First-principles data

TlSeS (space group C2, monoclinic)
functional: r²SCAN+rVV10
electron mass in a direction 9° away from the perpendicular to the b–c plane: 0.27 mₑ
effective mass of electrons at an angle of 9° to the crystallographic c axis: 0.34 mₑ
electron m* (∥ b): 0.43 mₑ